Simulation summary

formula  space group  method  remark  result
Cs3As2Cl9  P-3m1  r2SCAN+rVV10  -  highest phonon frequency 319 cm-1; mean phonon frequency 125 cm-1; Debye temperature of the mean phonon frequency 241 K; widest phonon gap 0 cm-1; zero point energy 23.3 meV/atom; isochoric specific heat at 298 K 0.387 J/(g K)
Sr2CaTeO6  P21/c  r2SCAN  -  highest phonon frequency 735 cm-1; highest longitudinal phonon frequency at gamma 735 cm-1; mean phonon frequency 328 cm-1; Debye temperature of the mean phonon frequency 628 K; widest phonon gap 106 cm-1; zero point energy 60.9 meV/atom
ZrVO4  P2/c  r2SCAN+U  -  highest phonon frequency 849 cm-1; highest longitudinal phonon frequency at gamma 804 cm-1; mean phonon frequency 397 cm-1; Debye temperature of the mean phonon frequency 762 K; widest phonon gap 0 cm-1; zero point energy 73.8 meV/atom
SrRuO3  I4/mcm  r2SCAN  has imaginary modes; may be too low, without LO-TO splitting  highest phonon frequency 663 cm-1